tetragonal Fe2CoInN [P4/mmm, No. 123] by r2SCAN => electrons per atom (filled shells, Fe 3d) 6.7, band centre from the Fermi level (filled shells, Fe 3d) -2.74 eV, electrons per atom (filled shells, Co 3d) 7.8, band centre from the Fermi level (filled shells, Co 3d) -2.39 eV, electrons per atom (filled shells, In 5s) 1.2, band centre from the Fermi level (filled shells, In 5s) -7.45 eV
CoGaGe [F-43m] by r2SCAN => electrons per atom (filled shells, Co 3d) 8.1, band centre from the Fermi level (filled shells, Co 3d) -1.60 eV, electrons per atom (filled shells, Ga 4s) 1.1, band centre from the Fermi level (filled shells, Ga 4s) -6.77 eV, electrons per atom (filled shells, Ga 4p) 2.0, band centre from the Fermi level (filled shells, Ga 4p) -4.39 eV
Hf3AsP2 [P63/mmc] by r2SCAN => electrons per atom (filled shells, Hf 5d) 3.1, electrons per atom (filled shells, As 4s) 1.5, band centre from the Fermi level (filled shells, As 4s) -11.94 eV, electrons per atom (filled shells, As 4p) 3.8, band centre from the Fermi level (filled shells, As 4p) -3.93 eV, electrons per atom (filled shells, P 3p) 3.8
triclinic BC20BrF14 [P-1, No. 2] by r²SCAN+rVV10 => electrons per atom (filled shells, B 2p) 1.6, band centre from the valence band top (filled shells, B 2p) -3.87 eV, electrons per atom (filled shells, C 2p) 2.4, band centre from the valence band top (filled shells, C 2p) -5.69 eV, electrons per atom (filled shells, Br 4p) 5.1, band centre from the valence band top (filled shells, Br 4p) -2.38 eV